First-principles data

Task: estimate the PBE0 result for Fe2P (diiron phosphide) (space group P-62m) (remark: in the listed cell's axes, as a mean over any domains of the calculated Amm2 structure).
Answer: C11 217 GPa, C12 66.0 GPa, C13 74.0 GPa, C33 172 GPa, C44 72.8 GPa and C66 75.2 GPa

Task: estimate the PET-MAD-S 1.6 (machine-learned potential) result for TlHCl2 (space group R-3m).
Answer: C11 16.86 GPa, C12 13.29 GPa, C13 13.91 GPa, C33 21.08 GPa and C44 -0.13 GPa